Simulation summary

We ran G0W0@r2SCAN, with spin-orbit coupling where it matters, averaged at 300 K, over all directions on La10MgTi7O30 (space group P3) and found that its mean electron mass by G0W0 is 3.375 mₑ.